Task: estimate the DFT (r2SCAN) result for orthorhombic SrCaAg2 in Pmma, orthorhombic.
Answer: colour parameter L* 84, a* (CIELAB colour) 3, CIELAB b* 1 and metric chroma C*ab 3

Q: What does DFT (r2SCAN) give for tetragonal Ti9NbAl2 in P4/mmm, tetragonal?
A: The ⟨V_Bader⟩(Ti) is 14.5 Å3, the ⟨V_Bader⟩(Nb) is 27.1 Å3 and the ⟨V_Bader⟩(Al) is 22.5 Å3.

Q: What does HSEsol give for CsYbI3 in Pnma (remark: 4f levels left out)?
A: The calculated minimum direct band gap is 5.024 eV.

Q: What does hybrid DFT (HSE06) give for orthorhombic EuYAgTe3 in Cmcm, orthorhombic?
A: The calculated energy band gap is 1.19 eV.

Task: estimate the DFT (r2SCAN) result for cubic hafnium in Fm-3m, cubic.
Answer: mean net atomic charge of Hf from Bader analysis 0.03 e

Q: What does DFT (r2SCAN) give for MoRu3P2 in Pmc21?
A: The colour parameter L* is 81, the a* (CIELAB colour) is -1, the CIELAB b* is 4 and the metric chroma C*ab is 4.

Q: What does DFT (r2SCAN) give for orthorhombic MoRh6Zn5 in Cmmm, orthorhombic?
A: The G-modulus is 78.6 GPa, the tensile modulus is 209 GPa, the Poisson's ratio is 0.33, the mass per unit volume is 10.6 g/cm^3, the inverse volume compressibility is 208 GPa and the universal elastic anisotropy index is 0.72.

Task: estimate the DFT (r2SCAN) result for Ga(SO4)F in P-1 (at 300 K).
Answer: median mean free path of heat-carrying phonons 18 nm, median vg of heat-carrying phonons 3.2 km/s and thermal-conductivity-weighted median phonon lifetime 5.5 ps

Task: estimate the r2SCAN+rVV10 result for monoclinic KNaPt(CN)4·3H2O in Cc, monoclinic.
Answer: G-modulus 9.4 GPa, tensile modulus 25.1 GPa, Poisson's ratio 0.34, mass per unit volume 2.79 g/cm^3, inverse volume compressibility 25.8 GPa and universal elastic anisotropy index 1.0

Q: What does DFT (r2SCAN) give for monoclinic Na4PbGe2S6 in C2, monoclinic (at 300 K)?
A: The median mean free path of heat-carrying phonons is 15 nm, the median vg of heat-carrying phonons is 2.0 km/s and the thermal-conductivity-weighted median phonon lifetime is 6.8 ps.

Q: What does DFT (r2SCAN) give for orthorhombic PdAg14Au in Amm2, orthorhombic?
A: The cell volume per atom is 17.1 Å³/atom.

Q: What does r2SCAN+rVV10 give for the Ag(110)/ML SnS contact?
A: The unrelaxed work of separation W_sep is 0.884 J/m², the out-of-plane spacing between the 2D layer and the electrode is 2.314 angstrom, the contact work function is 4.175 eV and the vacuum level change (sheet-covered minus bare surface) is -0.278 eV.

Task: estimate the r2SCAN + spin-orbit coupling result for conduction electrons in trigonal BaCaAl4O8 in P-31m, trigonal.
Answer: 300 K Seebeck coefficient when doped to 1e+18 carriers per cubic centimeter -379 μV K⁻¹, 300 K Seebeck coefficient when doped to 1e+19 carriers per cubic centimeter -191 μV K⁻¹ and 300 K Seebeck coefficient when doped to 1e+20 carriers per cubic centimeter -56 μV K⁻¹

Task: estimate the r2SCAN+DMFT at 600 K with a fixed double counting result for Heusler Ni2MnSb in Fm-3m, cubic.
Answer: relative change in ρ at one-tenth of the assumed scattering rate 24 %, thermoelectric power factor S²σ of the paramagnetic phase at 600 K from DMFT 4.9 μW/(cm K²) and electronic contribution to the thermal conductivity of the paramagnetic phase at 600 K (DMFT) 12.5 W/m-K

Q: What does r2SCAN+rVV10 shifted to the HSE06 gap give for monoclinic USnF6 in P2/c, monoclinic?
A: The photon energy at which the direct absorption coefficient reaches 1 μm⁻¹ is 3.73 eV, the calculated E_onset − Eg is 0.41 eV, the photon energy at which the direct absorption coefficient reaches 10 μm⁻¹ is 5.80 eV, the direct optical absorption coefficient α at λ = 589 nm is 0.00 per μm and the photovoltaic efficiency limit of a 0.5 μm film from direct optical transitions is 1.0 %.

Task: estimate the r2SCAN with HSE06 band edges result for Ni on Mg's site in Ca2Mg2GeSi in P4mm (in the growth that favours it most).
Answer: defect formation energy E^f for a mid-gap Fermi level 1.35 eV